Task: estimate the DFT-r2SCAN result for triclinic Ru2 Y13 (#2).
Answer: net spin moment 0.00 μB/atom

Task: estimate the DFT-r2SCAN result for hexagonal SrF2 (strontium fluoride) (#189).
Answer: one-dimensional r.m.s. amplitude of vibration of strontium atoms at 298 K 0.087 Å and one-dimensional r.m.s. amplitude of vibration of fluorine atoms at 298 K 0.106 Å

Task: estimate the vdW-DF-C09 result for a substitutional zinc impurity at the sodium site (site 2 of 2) in rhombohedral Bi1 Br6 K1 Na2 (#146) (1 in 6).
Answer: computed max. energy gap near EF 2.180 eV and computed energy separation between the highest filled and lowest empty states 0.302 eV

Task: estimate the the RPA on formation and cohesion (on r²SCAN's orbitals) result for triclinic Hg2 O2 Rb1 (#2).
Answer: formation energy in the random phase approximation -0.70 eV/atom

Q: What does DFT-r2SCAN give for tetragonal Cu1 Ni2 Zn1 (#139)?
A: The electronic density of states at the Fermi level N(EF) is 0.54 per eV per atom.

Q: What does DFT-r2SCAN give for orthorhombic Ca1 Ni3 Zn2 (#65)?
A: The shear modulus is 57 GPa and the E-modulus is 146 GPa.

Task: estimate the DFT-HSE06 result for monoclinic As2 Ba4 N1 P1 Zn2 (#6) (-0.5% biaxial strain in the (001) plane).
Answer: computed band gap 1.16 eV

Task: estimate the DFT-r2SCAN result for monoclinic Ir1 Li4 O6 Rh1 (#5).
Answer: hull distance 1 meV atom⁻¹, cohesive energy 4.57 eV/atom, D_calc 6.46 g/cm³, SOC-corrected formation energy -1.595 eV/atom and cohesive energy with SOC 4.51 eV/atom

Task: estimate the DFT-r2SCAN result for Cs6OTe2 (Fm-3m).
Answer: unit-cell edge length a 11.57 Å, D_calc 4.579 g/cm³ and mean nearest-neighbour distance 3.079 Å

Task: estimate the r²SCAN+U+rVV10 shifted to the HSE06 gap result for monoclinic Ag1 Cl8 Fe2 Rb1 (#12).
Answer: principal refractive index at 589 nm (axis inclined 27° to c) 1.90, refractive index at 589 nm in a direction 41° from the b axis 1.99 and refractive index at 589 nm in a direction 49° from the b axis 2.00

Q: What does PET-OMat-S (machine-learned potential) give for a substitutional sulfur impurity at the selenium site (next to 4 Cr) in tetragonal Cr5 Mg1 Se8 (#119) (1 in 16)?
A: The energy of substitution is -0.27 eV.

Q: What does DFT-r2SCAN give for trigonal Hf3 N6 V1 Zr2 (#156) (+2% biaxial strain in the (0001) plane)?
A: The unit-cell edge length a is 3.167 Å, the cell length c is 16.07 Å, the D_calc is 10.15 g/cm³, the mean nearest-neighbour distance is 2.256 Å, the min. Hf–1NN distance is 2.265 Å and the maximum distance from Hf to its first-shell neighbors is 2.279 Å.

Task: estimate the r²SCAN+rVV10 result for Cmc21 Rb2Se3 (010)/F-43m AlAs (100).
Answer: work of separation (WoS) 0.80 J m⁻², shortest interfacial contact distance 2.48 Å and interface dipole Δ -2.19 eV

Q: What does DFT-HSE06 give for tetragonal Pd2 V1 Zn1 (#123)?
A: The lowest zone-centre optic mode frequency (negative when imaginary) is 103.3 cm^-1.

Task: estimate the DFT-r2SCAN result for rhombohedral As3 S1 Sc8 Te4 (#166).
Answer: electronic density of states at the Fermi level N(EF) 0.44 per eV per atom

Q: What does r²SCAN+rVV10 give for WTa3Te8 (P-6m2)?
A: The cell volume per atom is 27.2 A^3/atom.